First-principles data

Calculations on tetragonal Co2ZnGa intermetallic (No. 139) with DFT-r2SCAN yield a formation enthalpy of -0.1 eV per atom.
With PET-MAD-S 1.6 (machine-learned potential), we obtain for rhombohedral ordered PbS0.25Se0.25Te0.5 (No. 166) a V/N of 32 Å³/atom.
With r²SCAN+rVV10 and r²SCAN, we obtain for cubic Cs3SbO3 (No. 198) (remark: signs depend on the cell's orientation) a piezoelectric stress constant (e14) of 0.05 C m⁻².
With DFT-r2SCAN, we obtain for rhombohedral Cu4Zn3Ga2 intermetallic (No. 166) a crystal density of 7.99 g/cm3, a decomposition energy ΔEd (compound minus competing phases) of 23 meV per atom, an atomization energy per atom of 2.95 eV per atom and a DOS at EF of 0.25 per eV per atom.
With r²SCAN with HSE06 band edges, we obtain for the O_i defect in trigonal ordered Ge0.5Si0.5O2 (No. 152) a no-phonon line energy for hole trapping by the defect in charge state -1 of 3.59 eV, a relaxation energy for hole capture in charge state -1 of 2.40 eV, an average phonon energy for hole capture in charge state -1 of 32 meV, a S (Huang–Rhys, lower bound) for h⁺ capture at q = -1 of 74.7, a classical energy barrier for hole capture by multiphonon emission at charge -1 of 0.15 eV and an Eem (radiative h⁺ capture, initial charge -1) of 1.19 eV.
Calculations on C4H5AgN2 (P21/c) with r²SCAN+rVV10 yield a distance to the convex hull of 194 meV per atom, an atomization energy per atom of 4.62 eV per atom and a crystal density of 2.69 g/cm3.
Calculations on CsCuZrTeS2 (Cmcm) with r²SCAN+rVV10 yield a Cs 5p electron count per atom (filled states) of 6.0, an occupied Cs 5p band center relative to the Fermi level of -9.84 eV, a Cu 3d electron count per atom (filled states) of 9.7, an occupied Cu 3d band center relative to the Fermi level of -3.26 eV, a Zr 4d electron count per atom (filled states) of 2.7 and a Te 5s electron count per atom (filled states) of 1.8.
Calculations on tetragonal Zr2Pt9Zn intermetallic (No. 123) with DFT-r2SCAN yield a DOS at EF with SOC of 0.57 per eV per atom and a spin-orbit-corrected cohesive energy E_coh of 5.78 eV per atom.
With HSEsol, we obtain for tetragonal ordered Mg0.2Cd0.8Te (No. 119) an εs of 9.
With r²SCAN+rVV10 shifted to the HSE06 gap, we obtain for rhombohedral thallium holmium sulfide (TlHoS2) (No. 166) a RI at 589 nm (polarization ⊥ c) of 2.74 and a refractive index for 589 nm light polarised parallel to the c-axis of 2.85.
With r²SCAN shifted to the HSE06 gap, we obtain for AgRhGeS4 (Imma) a RI at 589 nm (along a) of 3.98, a real part of the refractive index for E ∥ b at 589 nm of 4.12 and a refractive index for 589 nm light polarised parallel to the c-axis of 3.92.
With DFT-r2SCAN, we obtain for tetragonal Sc4RuPt3 intermetallic (No. 139) a bulk modulus B of 152 GPa.
Calculations on cubic NbCo2Ga intermetallic (No. 225) with BEEF-vdW yield a density of states within about 0.2 eV of the Fermi energy of 0.264 states/eV per atom, a Fermi velocity averaged over the Fermi surface of 3.619 10⁵ m/s, a spin polarisation near the Fermi level of 86.74 % and a highest spin magnetic moment among all atomic sites of 1.017 μ_B.
Calculations on monoclinic Ca2Mg3Ga2 intermetallic (No. 12) with DFT-r2SCAN yield a reflectance at 450 nm of 62 %, a reflectance at 550 nm of 68 %, a reflectance at 633 nm of 69 % and a reflectance at 650 nm of 69 %.
With DFT-r2SCAN, we obtain for hexagonal FeGaCm3S7 (No. 173) a V/N of 21 Å³/atom.
Calculations on tetragonal ordered Ba0.8Ca0.2O (No. 87) with rigid-ion Morse (force field) yield a V/N of 19 Å³/atom.
Calculations on orthorhombic BaAl2S4 (barium thioaluminate) (No. 66) with r²SCAN+rVV10 yield a bulk modulus B of 39 GPa.
Calculations on monoclinic C6H7AgN2O2S (No. 14) with r²SCAN+rVV10 yield a N 2p electron count per atom (filled states) of 3.8, an occupied N 2p band centre relative to the VBM of -4.54 eV, a H 1s electron count per atom (filled states) of 0.7, an occupied H 1s band centre relative to the VBM of -6.20 eV, a S 3p electron count per atom (filled states) of 1.5 and an occupied S 3p band centre relative to the VBM of -7.25 eV.
Calculations on orthorhombic cesium phosphide (CsP7) (No. 57) (T = 300 K) with r²SCAN+rVV10 yield a third-order anharmonic force in classically sampled thermal configurations as a percent of the harmonic force of 17, a 100 × τ_4ph⁻¹/τ_total⁻¹ for heat-carrying modes of 21 and a percent of lattice heat conduction due to interband phonon tunneling of 10.
With DFT-PBEsol, we obtain for tetragonal AgLaSbF (No. 129) a V/N of 21 Å³/atom.
With r²SCAN with HSE06 band edges, we obtain for the N_O defect in monoclinic NbO2 (niobium dioxide) (No. 14) (crystallographic site 4e, x/a = 0.12, y/b = 0.73, z/c = 0.4) (remark: further charges may be stable) a (-/+) level relative to the valence band maximum of 0.69 eV and a (-/+) level's depth below the conduction band minimum of 0.49 eV.
With r²SCAN shifted to the HSE06 gap, we obtain for rhombohedral lanthanum rhodium oxide (La6RhO12) (No. 148) a calculated absorption edge offset above Eg of 0.06 eV, a direct-transition absorption onset at α = 10 × 10⁴ cm⁻¹ of 1.70 eV, a coefficient of direct absorption for 589 nm light of 25 per μm and a theoretical maximum power conversion efficiency of a 0.5 μm thick solar cell from direct absorption of 30.3 %.
With SCAN, we obtain for chalcopyrite CdSiAs2 (I-42d) a calculated band-gap energy of 1.0 eV. In experiments on it, the band gap is 1.51 eV (chalcopyrite).
Calculations on the 119Sn Mössbauer spectrum of Sr2AgGa3Sn4 (P-4m2) with DFT-r2SCAN yield a site-averaged isomer shift δIS (CaSnO3 or SnO2 reference) of 2.15 mm/s.